With r2SCAN, we obtain for Zr5Zn2 in C2/c an EFG Vzz (Zn) of -2.66 ×10²¹ V/m², a ηQ(Zn) of 0.43, an unsigned quadrupole coupling constant (QCC) of Zn of 7.85 MHz and a position of the highest-frequency peak in the zinc NQR spectrum of 2.28 MHz.
Calculations on Ge5SbTe4 in I4/mmm with r2SCAN+rVV10 yield an EFG Vzz (Sb) of -11.6 ×10²¹ V/m², a ηQ(Sb) of 0.00, an unsigned quadrupole coupling constant (QCC) of Sb of 153 MHz and a position of the highest-frequency peak in the antimony NQR spectrum of 45.9 MHz.
Calculations on AgBi6S9 in C2/m with r2SCAN+rVV10 yield an EFG Vzz (Ag) of -11.0 ×10²¹ V/m² and a ηQ(Ag) of 0.35.
With r2SCAN, we obtain for MgPd3B in P4/mbm an EFG Vzz (Mg) of 1.28 ×10²¹ V/m², a ηQ(Mg) of 0.38, an unsigned quadrupole coupling constant (QCC) of Mg of 6.18 MHz, a position of the highest-frequency peak in the magnesium NQR spectrum of 1.80 MHz, an EFG Vzz (B) of 0.22 ×10²¹ V/m² and a ηQ(B) of 0.00.
Calculations on Pd5ZnSe in P4/mmm with r2SCAN yield an EFG Vzz (Zn) of -0.41 ×10²¹ V/m², a ηQ(Zn) of 0.00, an unsigned quadrupole coupling constant (QCC) of Zn of 1.21 MHz, a position of the highest-frequency peak in the zinc NQR spectrum of 0.362 MHz, an EFG Vzz (Se) of -2.14 ×10²¹ V/m² and a ηQ(Se) of 0.00.
Calculations on RhPdCu in P4/nmm with r2SCAN yield an EFG Vzz (Rh) of -1.72 ×10²¹ V/m², a ηQ(Rh) of 0.00, an EFG Vzz (Pd) of -1.26 ×10²¹ V/m², a ηQ(Pd) of 0.00, an unsigned quadrupole coupling constant (QCC) of Pd of 20.1 MHz and a position of the highest-frequency peak in the palladium NQR spectrum of 6.03 MHz.
With r2SCAN, we obtain for LuNiGe3 in Cmmm an EFG Vzz (Lu) of 2.99 ×10²¹ V/m², a ηQ(Lu) of 0.71, an unsigned quadrupole coupling constant (QCC) of Lu of 252 MHz, a position of the highest-frequency peak in the lutetium NQR spectrum of 51.2 MHz, an EFG Vzz (Ni) of -3.04 ×10²¹ V/m² and a ηQ(Ni) of 0.25.
With r2SCAN+U, we obtain for Rb3Ag2CrF9 in P-3m1 an EFG Vzz (Ag) of -0.14 ×10²¹ V/m², a ηQ(Ag) of 0.00, an EFG Vzz (Cr) of 0.09 ×10²¹ V/m², a ηQ(Cr) of 0.00, an unsigned quadrupole coupling constant (QCC) of Cr of 0.344 MHz and a position of the highest-frequency peak in the chromium NQR spectrum of 0.172 MHz.
Calculations on Cs3SbBr6 in P42/m with r2SCAN+rVV10 yield an EFG Vzz (Sb) of -2.23 ×10²¹ V/m², a ηQ(Sb) of 0.06, an unsigned quadrupole coupling constant (QCC) of Sb of 29.3 MHz and a position of the highest-frequency peak in the antimony NQR spectrum of 8.79 MHz.
With r2SCAN+rVV10, we obtain for CsRu(NH3)6(ClO4)2Cl2 in R-3 an EFG Vzz (Cs) of 2.73 ×10²¹ V/m², a ηQ(Cs) of 0.00, an unsigned quadrupole coupling constant (QCC) of Cs of 0.227 MHz, a position of the highest-frequency peak in the cesium NQR spectrum of 0.049 MHz, an EFG Vzz (Ru) of 23.0 ×10²¹ V/m² and a ηQ(Ru) of 0.00.
Calculations on La2AuAlSe5 in Cmc21 with r2SCAN+rVV10 yield an EFG Vzz (Al) of -0.74 ×10²¹ V/m², a ηQ(Al) of 0.24, an unsigned quadrupole coupling constant (QCC) of Al of 2.64 MHz and a position of the highest-frequency peak in the aluminum NQR spectrum of 0.783 MHz.
Calculations on La2Au4GaGe3 in P-4m2 with r2SCAN yield an EFG Vzz (La) of 4.24 ×10²¹ V/m², a ηQ(La) of 0.67, an unsigned quadrupole coupling constant (QCC) of La of 21.1 MHz, a position of the highest-frequency peak in the lanthanum NQR spectrum of 4.31 MHz, an EFG Vzz (Ga) of -6.43 ×10²¹ V/m² and a ηQ(Ga) of 0.00.
With r2SCAN, we obtain for Sc4NiGa in P21/m an EFG Vzz (Ni) of 6.63 ×10²¹ V/m², a ηQ(Ni) of 0.64, an unsigned quadrupole coupling constant (QCC) of Ni of 26.0 MHz, a position of the highest-frequency peak in the nickel NQR spectrum of 13.9 MHz, an EFG Vzz (Ga) of 3.43 ×10²¹ V/m² and a ηQ(Ga) of 0.46.
Calculations on RbAgNpCl6 in P-31c with r2SCAN+U yield an EFG Vzz (Rb) of -2.25 ×10²¹ V/m², a ηQ(Rb) of 0.00, an unsigned quadrupole coupling constant (QCC) of Rb of 7.27 MHz, a position of the highest-frequency peak in the rubidium NQR spectrum of 3.63 MHz, an EFG Vzz (Ag) of 0.89 ×10²¹ V/m² and a ηQ(Ag) of 0.00.
Calculations on Gd4GaSbS9 in Aea2 with r2SCAN yield an EFG Vzz (Ga) of -1.91 ×10²¹ V/m², a ηQ(Ga) of 0.68, an unsigned quadrupole coupling constant (QCC) of Ga of 7.92 MHz, a position of the highest-frequency peak in the gallium NQR spectrum of 4.26 MHz, an EFG Vzz (Sb) of -25.6 ×10²¹ V/m² and a ηQ(Sb) of 0.67.
With r2SCAN+rVV10, we obtain for RbKZn2Sb2 in P-3m1 an EFG Vzz (Sb) of -11.5 ×10²¹ V/m², a ηQ(Sb) of 0.00, an unsigned quadrupole coupling constant (QCC) of Sb of 151 MHz and a position of the highest-frequency peak in the antimony NQR spectrum of 45.4 MHz.
With r2SCAN+U+rVV10, we obtain for Cs3MoCl6 in P-31c an EFG Vzz (Mo) of 0.063 ×10²¹ V/m², a ηQ(Mo) of 0.00, an unsigned quadrupole coupling constant (QCC) of Mo of 0.033 MHz, a position of the highest-frequency peak in the molybdenum NQR spectrum of 0.010 MHz, an EFG Vzz (Cl) of 10.6 ×10²¹ V/m² and a ηQ(Cl) of 0.07.
Calculations on Ca2Pd2In in C2/c with r2SCAN yield an EFG Vzz (Ca) of 1.94 ×10²¹ V/m², a ηQ(Ca) of 0.91, an unsigned quadrupole coupling constant (QCC) of Ca of 1.91 MHz, a position of the highest-frequency peak in the calcium NQR spectrum of 0.373 MHz, an EFG Vzz (In) of -6.91 ×10²¹ V/m² and a ηQ(In) of 0.14.
With r2SCAN+U, we obtain for CoNb2O6 in C2/m an EFG Vzz (Co) of 9.50 ×10²¹ V/m², a ηQ(Co) of 0.06, an unsigned quadrupole coupling constant (QCC) of Co of 96.5 MHz, a position of the highest-frequency peak in the cobalt NQR spectrum of 20.7 MHz, an EFG Vzz (Nb) of 7.40 ×10²¹ V/m² and a ηQ(Nb) of 0.57.
With r2SCAN, we obtain for YbNiC2 in Amm2 an EFG Vzz (Ni) of 5.15 ×10²¹ V/m², a ηQ(Ni) of 0.01, an unsigned quadrupole coupling constant (QCC) of Ni of 20.2 MHz, a position of the highest-frequency peak in the nickel NQR spectrum of 10.1 MHz, an EFG Vzz (C) of -3.35 ×10²¹ V/m² and a ηQ(C) of 0.43.
With r2SCAN, we obtain for TiV3W4 in Pmmm an EFG Vzz (Ti) of 0.60 ×10²¹ V/m², a ηQ(Ti) of 0.05, an unsigned quadrupole coupling constant (QCC) of Ti of 3.58 MHz and a position of the highest-frequency peak in the titanium NQR spectrum of 0.767 MHz.
With r2SCAN+rVV10, we obtain for KHg2RhCl8 in P-1 an EFG Vzz (K) of 1.65 ×10²¹ V/m², a ηQ(K) of 0.26, an unsigned quadrupole coupling constant (QCC) of K of 2.41 MHz, a position of the highest-frequency peak in the potassium NQR spectrum of 1.22 MHz, an EFG Vzz (Rh) of -2.66 ×10²¹ V/m² and a ηQ(Rh) of 0.73.
Calculations on KHgCdCl5 in C2/c with r2SCAN+rVV10 yield an EFG Vzz (K) of 1.67 ×10²¹ V/m², a ηQ(K) of 0.64, an unsigned quadrupole coupling constant (QCC) of K of 2.43 MHz, a position of the highest-frequency peak in the potassium NQR spectrum of 1.30 MHz, an EFG Vzz (Cd) of -6.46 ×10²¹ V/m² and a ηQ(Cd) of 0.37.
Calculations on C10H20I2N2O2Si2 in P21/c with r2SCAN+rVV10 yield an EFG Vzz (O) of 12.0 ×10²¹ V/m², a ηQ(O) of 0.43, an unsigned quadrupole coupling constant (QCC) of O of 7.45 MHz, a position of the highest-frequency peak in the oxygen NQR spectrum of 2.16 MHz, an EFG Vzz (I) of 19.0 ×10²¹ V/m² and a ηQ(I) of 0.28.